Computed values

Within DFT-r2SCAN, YP3O9 (P21/m) is found to have a bulk modulus of 56 GPa.
the barium magnesium oxide Ba3MgO4 (Pm-3m, no. 221) was studied in DFT-PBEsol, where its bulk modulus equals 84 GPa.
the tantalum manganese boride TaMnB3 (Cmcm, no. 63) was studied in DFT-r2SCAN, where its bulk modulus equals 266 GPa.
Within DFT-PBEsol, AgCo2NiF8 (Cmmm) (remark: not the ground state) is found to have a bulk modulus of 106 GPa.
Within DFT-r2SCAN, the Sr-Ti-Pd compound SrTiPd2 (P4/mmm, no. 123) is found to have a bulk modulus of 85 GPa.
the Ta-Mo-W-Al compound TaMo3W2Al2 (I4mm, no. 107) was studied in MACE-MPA-0 (machine-learned potential), where its bulk modulus equals 200 GPa.
the scandium gold silicide Sc3Au4Si2 (C2/m, no. 12) was studied in DFT-r2SCAN, where its bulk modulus equals 120 GPa.
Within MACE-MPA-0+D3(BJ) (machine-learned potential), the yttrium scandium aluminum nitride YSc2AlN4 (R3m, no. 160) is found to have a bulk modulus of 204 GPa.
ScZr6N8 (Fm-3m) was studied in DFT-r2SCAN, where its bulk modulus equals 240 GPa.
Rh5Zn2SiB2 (P4/mbm, no. 127) was studied in DFT-r2SCAN, where its bulk modulus equals 239 GPa.
Within DFT-r2SCAN, NiCr3S6 (R-3) is found to have a bulk modulus of 70 GPa.
Within r²SCAN+rVV10, La2SmSi2 (P4/mbm) is found to have a bulk modulus of 66 GPa.
Zn3BeN2O (P4/mmm) was studied in DFT-PBEsol, where its bulk modulus equals 153 GPa.
Within r²SCAN+rVV10, ordered ZnTe0.875S0.125 (F-43m, no. 216) is found to have a bulk modulus of 54 GPa.
the barium iridium indium germanide BaIr4In2Ge4 (I-42m, no. 121) was studied in DFT-r2SCAN, where its bulk modulus equals 141 GPa.
Within r²SCAN+rVV10, Ba2SeF2 (Fddd, no. 70) is found to have a bulk modulus of 50 GPa.
Within DFT-r2SCAN, ScTiSbO6 (P-31c, no. 163) is found to have a bulk modulus of 180 GPa.
Within DFT-r2SCAN, the Sr-Ag-Au-Ga compound SrAgAu2Ga2 (P-3m1, no. 164) is found to have a bulk modulus of 73 GPa.
Within DFT-r2SCAN, Na2MgSiO4 (Pna21, no. 33) is found to have a bulk modulus of 79 GPa.
MgHg4S3Te2 (R3m) was studied in MACE-MPA-0 (machine-learned potential), where its bulk modulus equals 40 GPa.
TlPbI3 (Cmcm) was studied in r²SCAN+rVV10, where its bulk modulus equals 22 GPa.
Within MACE-MPA-0 (machine-learned potential), the Zr-Ti-Cu-Ag compound Zr6Ti4CuAg (I4/mmm, no. 139) is found to have a bulk modulus of 103 GPa.
Within r²SCAN+D4, Li3SbTe3 (P213, no. 198) is found to have a bulk modulus of 16 GPa.
Within DFT-r2SCAN, YSe2 (P21/c) is found to have a bulk modulus of 74 GPa.